Cd2SnSiP4 in I-4, (001) surface, ending in half a plane of CdSn over 2 P, from the bulk band edges by DFT-HSE06 -> surface IP 4.75 eV
TmAsS in Pnma, (100) surface by r2SCAN+rVV10 (remark: 4f levels left out) -> surface IP 5.68 eV